DFT results

compound; space group; theory; first-neighbor distance r(Pt–Zn) [Å]; dNN(Pt–Pt) [Å]; first-neighbor distance r(Y–Pt) [Å]
Pt₃Y₄Zn; Imm2; r2SCAN; 2.62; 2.85; 2.86